Calculated properties

When Mg₄Mn₄Sn₃Ge [I4mm, no. 107] is calculated with PBEsol (remark: another spin order may be lower), the magnetic moment per formula unit is 8.60 μB.

We ran r2SCAN on UMoB₄ [P6/mmm, no. 191] and found that its magnetic moment per formula unit is 1.28 μB.

When EuPb₃ [Pm3̄m, no. 221] is calculated with PBE, the magnetic moment per formula unit is 0.00 μB.

When KSn₃SbTe₅ [R3m, no. 160] is calculated with r2SCAN, the magnetic moment per formula unit is 0.00 μB.

When Li₃Sc(BO₃)₂ [P1, no. 1] is calculated with HSE06, the magnetic moment per formula unit is 0.00 μB.

We ran r2SCAN on VCrGe₂ [C2/m, no. 12] and found that its magnetic moment per formula unit is 0.00 μB.

We ran r2SCAN on tetragonal silver indium disulfide and found that its magnetic moment per formula unit is 0.00 μB.

We ran r2SCANh on Ag₂₄As₇PS₃₂ [Cm, no. 8] and found that its magnetic moment per formula unit is 0.00 μB.

We ran r2SCAN+rVV10 on TaI₃F₆ [P1, no. 1] and found that its magnetic moment per formula unit is 0.00 μB.

When ScHf3Co4 [Pmmm] is calculated with r2SCAN, the magnetic moment per formula unit is 3.11 μB.

We ran r2SCAN on K₃TeBr [R3̄, no. 148] and found that its magnetic moment per formula unit is 0.00 μB.

We ran r2SCAN on LaMnGe [P4/nmm, no. 129] (remark: doubtful: it relaxed to a cell whose proportions differ from the given one's by over 8%; other calculations of this phase find no net moment) and found that its magnetic moment per formula unit is 3.85 μB.